* LaAs₂ (lanthanum arsenide) (Cc): r²SCAN r2SCAN gap without the coupling 0.80 eV